Compound  Symmetry  Method  Remark  Magnetic moment [μB/formula unit]
NiFeO₃(OH)  Pc  r2SCAN+rVV10  -  0.00
HfNi4Au  F-43m  DFT (PBEsol)  -  0.00
Li₂BaGeSe₄  I4̄2m  HSE06 hybrid DFT  -  0.00
Sc₁₆Ge₁₅RuO₅₆  R3̄m  r2SCAN meta-GGA  the magnetic order is undecided  2.00
Co3Ni2Ga4Ge2  Immm  r2SCAN meta-GGA  -  0.00
SrCaSnO₄  P2₁  r2SCAN meta-GGA  -  0.00
RbGeBr₃  R3̄c  r2SCAN+rVV10  -  0.00
Mo₅InB₅  Cmmm  r2SCAN meta-GGA  -  0.00
MoPt2-type VPt2  Immm  HSEsol  in its own antiferromagnetic order  0.00
SbAs3Se6  P1  r2SCAN+D4  -  0.00
FePt₆Cu₅  Immm  r2SCAN meta-GGA  -  4.68
NbWCo₄  F4̄3m  DFT (PBEsol)  -  0.89